Simulation summary

When cubic Ir$_2$P(100) on cubic Cu(100), coincidence cell 4 is calculated with r²SCAN+rVV10, the interface separation energy is 3.90 J m-2, the shortest nearest-neighbor distance across the interface is 2.46 angstrom and the contact potential difference (CPD) is 0.719 eV.